Calculated properties

| formula | symmetry | system | functional | result |
|---|---|---|---|---|
| BaAu4In4 | P42/nmc | - | DFT (r2SCAN) | distance to the convex hull 17 meV atom⁻¹; atomisation energy per atom 3.31 eV atom⁻¹; density of states at the Fermi energy 0.43 per eV per atom; band-structure Sommerfeld coefficient γ_band 9.18 mJ/(mol K²); ρ 10.37 g/cm^3; ΔEf with SOC -0.508 eV atom⁻¹ |
| VPtGa | Cmcm | uniaxial ε_[010] = -4.5%, ε⊥ = 0 | PBEsol+DMFT | electronic heat capacity coefficient 13.353 mJ/(mol K²) |
| CoAuSn₄ | P4/mmm | - | PBEsol+DMFT | electronic heat capacity coefficient 7.680 mJ/(mol K²) |
| BaSrNi | P2₁/m | - | r2SCAN+rVV10 | distance to the convex hull 73 meV atom⁻¹; atomisation energy per atom 2.98 eV atom⁻¹; density of states at the Fermi energy 0.67 per eV per atom; band-structure Sommerfeld coefficient γ_band 4.71 mJ/(mol K²); ρ 3.78 g/cm^3 |